{"compound": "In4PAs3", "space_group": "P-43m, cubic", "method": "DFT-LDA", "cell volume [Å³]": 217.2, "number of atoms in the cell": 8}
{"compound": "CrPt2Ni", "space_group": "P4/mmm, tetragonal", "method": "GGA-PBEsol", "cell volume V [Å³]": 52.99, "number of formula units Z": 1, "volume per atom [Å³]": 13.25}
{"compound": "CaAu3Al2", "space_group": "Pnma", "method": "r²SCAN", "unit cell volume [Å³]": 480.7, "number of formula units Z": 4}
{"compound": "Sc(AsF6)F2", "space_group": "P212121, orthorhombic", "method": "r²SCAN", "volume of the unit cell [Å³]": 584.0, "number of formula units Z": 4}
{"compound": "HfTa2Ge2Si4", "space_group": "C222, orthorhombic", "method": "OFR2", "volume of the unit cell [Å³]": 275.0, "number of formula units Z": 2}
{"compound": "LaUN2", "space_group": "R-3m", "method": "r²SCAN", "unit-cell volume (hexagonal axes) [Å³]": 195.7, "number of formula units Z": 3}
{"compound": "V4In2O9", "space_group": "C2/m, monoclinic", "method": "PBE+U", "unit-cell volume (Z = 4) [Å³]": 830.4}
{"compound": "In2TeO6", "space_group": "P321, trigonal", "method": "r²SCAN", "unit cell volume (Z = 3) [Å³]": 334.0, "volume per atom [Å³]": 12.37}
{"compound": "collapsed tetragonal CaFe2As2", "method": "GGA-PBEsol", "conventional cell volume [Å³]": 157.5, "number of atoms in the cell": 10}
{"compound": "NaBaYWO6", "space_group": "F-43m, cubic", "method": "MACE-MPA-0 (machine-learned potential)", "volume of the conventional unit cell (Z = 4) [Å³]": 596.8}
{"compound": "MgPtO2", "space_group": "R-3m", "method": "GGA-PBE", "conventional cell volume (hexagonal axes, 12 atoms) [Å³]": 139.8}
{"compound": "Cr2Mn2C", "space_group": "P4/mmm", "method": "PET-OMat-S (machine-learned potential)", "volume of the conventional unit cell [Å³]": 53.24, "number of atoms in the cell": 5}